Simulation summary

formula  space group  case  method  result
Al₄Ru₅Ge  P4/mmm, no. 123  (001) face, terminated by a half-occupied layer of Ge, with Ru beneath  r2SCAN meta-GGA  outer atoms move out from slab middle (Ge) -0.29 Å
MgB  R3̄m, no. 166  (011̄2) face, Mg-terminated, with B beneath  r2SCAN meta-GGA  outer atoms move out from slab middle (Mg) 0.35 Å